compound	space group	functional	result
AgTaS3	Pnma	r²SCAN	volume of the unit cell 460.8 Å³; number of atoms in the cell 20
InAuAlAs3	Cm	GGA-PBEsol	unit-cell volume (Z = 2) 298.6 Å³; volume per atom 24.88 Å³
tetragonal K2PdBr4	#123	GGA-PBE	conventional cell volume (7 atoms) 253.9 Å³
tetragonal SrPbSn2O6	#121	GGA-PBEsol	unit-cell volume 267.3 Å³; number of atoms in the cell 20